AlRu2O6 [P42/mnm] was studied in r²SCAN, where its shear modulus G equals 117 GPa and its E equals 305 GPa.
KBaFeO3 [Cmce] was studied in r²SCAN+U, where its shear modulus G equals 23.4 GPa, its E equals 61.9 GPa, its Poisson's ratio σ equals 0.32, its crystal density equals 4.33 g/cm3, its bulk modulus equals 58.2 GPa and its universal elastic anisotropy index equals 0.47.